At the r²SCAN+rVV10 level, trigonal CdZnW2N4 (P-3m1, trigonal) shows a total magnetic moment of 0.00 μB/formula unit.